Calculated properties

compound, symmetry, method, energy of formation [eV per atom]
scandium gallium arsenide (Sc₃GaAs₄), "P4̄3m, #215", r2SCAN, -0.86
lutetium titanium oxide (Lu₂Ti₄O₁₁), "C2/c, #15", r2SCAN, -3.51
Zr-Mo-Ru compound Zr₃MoRu₂, "P4/mmm, #123", PBEsol, -0.41
W-Mo-Tc-Al compound WMo₂Tc₃Al, "P4/mmm, #123", PBEsol, -0.14
Bi₃O₄Cl, "C2/c, #15", RPBE, -1.12
cobalt platinum nickel silicide (CoPtNi₂Si₅), "Imm2, #44", PET-OMat-S (machine-learned potential), -0.36
scandium titanium nitride (ScTi₅N₄), "C2/m, #12", r2SCAN, -1.64
tungsten molybdenum sulfide (WMoS₄), "P6̄m2, #187", HSE06+D3, -0.94
iridium diphosphide (IrP₂), "P2₁/c, #14", r2SCAN+D3(BJ)-ATM, -0.85
barium silver selenide (Ba₂Ag₂Se₃), "R3̄m, #166", r2SCAN+rVV10, -1.41
Pu-Mg-Ru-Rh compound PuMgRuRh, "F4̄3m, #216", r2SCAN, -0.36
Zn₇S₃Te₄, "Imm2, #44", PBEsol, -0.53
hollandite KRu₄O₈, -, r2SCAN, -1.26
radium cobalt fluoride (RaCoF₄), "P2₁, #4", r2SCAN+U, -3.25
Pm-Ag compound Pm₅Ag₃, "I4/mcm, #140", r2SCAN, -0.17
V-Mo compound VMo₅, "Cmmm, #65", r2SCAN, -0.07